Calculated properties

Rh₅IrPt₄ (P4/mmm) was studied in r2SCAN meta-GGA, where its computed band gap equals 0.00 eV.
Within SevenNet-l3i5+D3(BJ) (machine-learned potential), Nb2Co2GaSb (I-42d) is found to have a lowest zone-center optical phonon frequency (negative if imaginary) of 90.17 cm-1.
Within MACE-MPA-0 (machine-learned potential), Cs2TaBr6 (P-3m1) is found to have a C11 of 18.32 GPa, a C12 of 7.04 GPa, a C13 of 4.74 GPa, a C33 of 19.39 GPa and a C44 of -0.11 GPa.
Within the RPA on the spins' coupling (on r²SCAN+U's orbitals), Fe₂P₂O₇ (P2₁/c) (remark: too small to rank the orders) is found to have a RPA energy gain of ferromagnetic over antiparallel alignment of -2 meV per magnetic atom.